DFT results

* Ti3Fe3BeSi2 (space group P-62m): r2SCAN energy of formation -0.50 eV/atom
* Ti3C2N (space group P-3m1): RPA@r2SCAN energy of formation -1.23 eV/atom